r2SCAN+rVV10, for the best-conducting or the mean polarisation gives HfSBr (space group R3m, #160) a photon energy at which the imaginary part of the interband dielectric function reaches 1 (highest-conductivity polarization or polarization average) of 1.72 eV and a first plasmon energy Ep (best-conducting or mean polarisation) of 0.69 eV.
r2SCAN+rVV10, for the best-conducting or the mean polarisation predicts that TlSr4O5 (space group I4/m) has a photon energy at which the imaginary part of the interband dielectric function reaches 1 (highest-conductivity polarization or polarization average) of 1.79 eV and a first plasmon energy Ep (best-conducting or mean polarisation) of 1.26 eV.